Computed values

1. MgIrPdAl in F-43m: r²SCAN imaginary part of the dielectric constant due to interband transitions at 0.5 eV 51, imaginary part of the dielectric constant due to interband transitions at 0.75 eV 36, imaginary part of the dielectric constant due to interband transitions at 1 eV 31, imaginary part of the dielectric constant due to interband transitions at 1.25 eV 21, imaginary part of the dielectric constant due to interband transitions at 1.5 eV 18, imaginary part of the dielectric constant due to interband transitions at 2 eV 12
2. Ca3In3SnBi2 in P-62m: r2SCAN+rVV10 imaginary part of the dielectric constant due to interband transitions at 0.5 eV 57, imaginary part of the dielectric constant due to interband transitions at 0.75 eV 47, imaginary part of the dielectric constant due to interband transitions at 1 eV 30, imaginary part of the dielectric constant due to interband transitions at 1.25 eV 27, imaginary part of the dielectric constant due to interband transitions at 1.5 eV 19, imaginary part of the dielectric constant due to interband transitions at 2 eV 16
3. Y10Ga3Te3 in P-62m: r²SCAN imaginary part of the dielectric constant due to interband transitions at 0.5 eV 57, imaginary part of the dielectric constant due to interband transitions at 0.75 eV 36, imaginary part of the dielectric constant due to interband transitions at 1 eV 24, imaginary part of the dielectric constant due to interband transitions at 1.25 eV 20, imaginary part of the dielectric constant due to interband transitions at 1.5 eV 22, imaginary part of the dielectric constant due to interband transitions at 2 eV 16
4. Pd3Pt4Zn2 in C2/m: r²SCAN imaginary part of the dielectric constant due to interband transitions at 0.5 eV 112, imaginary part of the dielectric constant due to interband transitions at 0.75 eV 68, imaginary part of the dielectric constant due to interband transitions at 1 eV 45, imaginary part of the dielectric constant due to interband transitions at 1.25 eV 32, imaginary part of the dielectric constant due to interband transitions at 1.5 eV 25, imaginary part of the dielectric constant due to interband transitions at 2 eV 17
5. La5Ni2Cu5 in C2/m: r²SCAN imaginary part of the dielectric constant due to interband transitions at 0.5 eV 92, imaginary part of the dielectric constant due to interband transitions at 0.75 eV 57, imaginary part of the dielectric constant due to interband transitions at 1 eV 43, imaginary part of the dielectric constant due to interband transitions at 1.25 eV 32, imaginary part of the dielectric constant due to interband transitions at 1.5 eV 23, imaginary part of the dielectric constant due to interband transitions at 2 eV 15
6. Y6GeP2Se3 in C2/m: r²SCAN imaginary part of the dielectric constant due to interband transitions at 3 eV 6.5, imaginary part of the dielectric constant due to interband transitions at 5 eV 7.3
7. Sc2RuIn2 in I4/mmm: r²SCAN imaginary part of the dielectric constant due to interband transitions at 0.5 eV 46, imaginary part of the dielectric constant due to interband transitions at 0.75 eV 43, imaginary part of the dielectric constant due to interband transitions at 1 eV 35, imaginary part of the dielectric constant due to interband transitions at 1.25 eV 40, imaginary part of the dielectric constant due to interband transitions at 1.5 eV 48, imaginary part of the dielectric constant due to interband transitions at 2 eV 31
8. V2Ir2Pd in P4/mbm: r²SCAN imaginary part of the dielectric constant due to interband transitions at 3 eV 28, imaginary part of the dielectric constant due to interband transitions at 5 eV 10
9. Mo2Pd3Pt in Pmm2: r²SCAN imaginary part of the dielectric constant due to interband transitions at 3 eV 32, imaginary part of the dielectric constant due to interband transitions at 5 eV 6.8
10. ScTe4 in P4/mcc: r2SCAN+rVV10 imaginary part of the dielectric constant due to interband transitions at 0.5 eV 20, imaginary part of the dielectric constant due to interband transitions at 0.75 eV 11, imaginary part of the dielectric constant due to interband transitions at 1 eV 12, imaginary part of the dielectric constant due to interband transitions at 1.25 eV 17, imaginary part of the dielectric constant due to interband transitions at 1.5 eV 17, imaginary part of the dielectric constant due to interband transitions at 2 eV 16
11. Zr5TaRu6 in Immm: r²SCAN imaginary part of the dielectric constant due to interband transitions at 0.5 eV 45, imaginary part of the dielectric constant due to interband transitions at 0.75 eV 40, imaginary part of the dielectric constant due to interband transitions at 1 eV 28, imaginary part of the dielectric constant due to interband transitions at 1.25 eV 25, imaginary part of the dielectric constant due to interband transitions at 1.5 eV 23, imaginary part of the dielectric constant due to interband transitions at 2 eV 22
12. Mg2Rh5AlB2 in P4/mbm: r²SCAN imaginary part of the dielectric constant due to interband transitions at 3 eV 9.9, imaginary part of the dielectric constant due to interband transitions at 5 eV 7.0
13. Nb2CuZn in P4/mmm: r²SCAN imaginary part of the dielectric constant due to interband transitions at 0.5 eV 74, imaginary part of the dielectric constant due to interband transitions at 0.75 eV 40, imaginary part of the dielectric constant due to interband transitions at 1 eV 23, imaginary part of the dielectric constant due to interband transitions at 1.25 eV 17, imaginary part of the dielectric constant due to interband transitions at 1.5 eV 15, imaginary part of the dielectric constant due to interband transitions at 2 eV 18
14. LaPd2In in Pmma: r²SCAN imaginary part of the dielectric constant due to interband transitions at 3 eV 14, imaginary part of the dielectric constant due to interband transitions at 5 eV 7.4
15. Sr3Au2 in R-3: r²SCAN imaginary part of the dielectric constant due to interband transitions at 0.5 eV 55, imaginary part of the dielectric constant due to interband transitions at 0.75 eV 39, imaginary part of the dielectric constant due to interband transitions at 1 eV 33, imaginary part of the dielectric constant due to interband transitions at 1.25 eV 24, imaginary part of the dielectric constant due to interband transitions at 1.5 eV 18, imaginary part of the dielectric constant due to interband transitions at 2 eV 8.3
16. ZrPdAuAl in P63mc: r²SCAN imaginary part of the dielectric constant due to interband transitions at 0.5 eV 13, imaginary part of the dielectric constant due to interband transitions at 0.75 eV 26, imaginary part of the dielectric constant due to interband transitions at 1 eV 32, imaginary part of the dielectric constant due to interband transitions at 1.25 eV 20, imaginary part of the dielectric constant due to interband transitions at 1.5 eV 12, imaginary part of the dielectric constant due to interband transitions at 2 eV 14
17. Ti3GaN in Pm-3m: r²SCAN imaginary part of the dielectric constant due to interband transitions at 0.5 eV 50, imaginary part of the dielectric constant due to interband transitions at 0.75 eV 37, imaginary part of the dielectric constant due to interband transitions at 1 eV 29, imaginary part of the dielectric constant due to interband transitions at 1.25 eV 22, imaginary part of the dielectric constant due to interband transitions at 1.5 eV 17, imaginary part of the dielectric constant due to interband transitions at 2 eV 21
18. Zr2AgAl in I4/mmm: r²SCAN imaginary part of the dielectric constant due to interband transitions at 3 eV 13, imaginary part of the dielectric constant due to interband transitions at 5 eV 8.0
19. Nb2RuGa3 in P63/mmc: r²SCAN imaginary part of the dielectric constant due to interband transitions at 3 eV 20, imaginary part of the dielectric constant due to interband transitions at 5 eV 12
20. BaCa2LaPd in P4/mmm: r²SCAN imaginary part of the dielectric constant due to interband transitions at 3 eV 4.7, imaginary part of the dielectric constant due to interband transitions at 5 eV 3.1
21. Sr2PdAg3 in Pmm2: r²SCAN imaginary part of the dielectric constant due to interband transitions at 3 eV 6.4, imaginary part of the dielectric constant due to interband transitions at 5 eV 2.8
22. LaYRh2Ge4 in Immm: r²SCAN imaginary part of the dielectric constant due to interband transitions at 0.5 eV 48, imaginary part of the dielectric constant due to interband transitions at 0.75 eV 36, imaginary part of the dielectric constant due to interband transitions at 1 eV 27, imaginary part of the dielectric constant due to interband transitions at 1.25 eV 21, imaginary part of the dielectric constant due to interband transitions at 1.5 eV 18, imaginary part of the dielectric constant due to interband transitions at 2 eV 14
23. Pd2AuBi in P4/mmm: r²SCAN imaginary part of the dielectric constant due to interband transitions at 3 eV 12, imaginary part of the dielectric constant due to interband transitions at 5 eV 6.8
24. Y4SbSe3 in I4/mmm: r2SCAN+rVV10 imaginary part of the dielectric constant due to interband transitions at 0.5 eV 11, imaginary part of the dielectric constant due to interband transitions at 0.75 eV 3.3, imaginary part of the dielectric constant due to interband transitions at 1 eV 1.7, imaginary part of the dielectric constant due to interband transitions at 1.25 eV 1.6, imaginary part of the dielectric constant due to interband transitions at 1.5 eV 1.5, imaginary part of the dielectric constant due to interband transitions at 2 eV 1.4